Simulation summary

| Formula | Symmetry | System | Theory | Result |
|---|---|---|---|---|
| monoclinic C5 Nb2 Ta2 | Cm | (001) biaxial strain, ε = +2.4% | r2SCAN meta-GGA | longest C–neighbour distance in the first coordination sphere 2.369 Å; out-of-plane strain normal to (001) -1.524 % |
| CTe2 | Pbcn | -0.8% biaxial strain in the (001) plane | HSE06+D3 | longest C–neighbour distance in the first coordination sphere 1.895 Å; out-of-plane strain normal to (001) 0.569 % |
| triclinic C8H8OS2 | P-1 | (001) biaxial strain, ε = +1.5% | r2SCAN+D3(BJ) | longest C–neighbour distance in the first coordination sphere 1.504 Å; out-of-plane strain normal to (001) -0.552 % |
| orthorhombic C2 Cr1 La1 | Amm2 | pressure: 4 GPa | GGA-PBEsol | longest C–neighbour distance in the first coordination sphere 1.439 Å; volume change -2.714 % |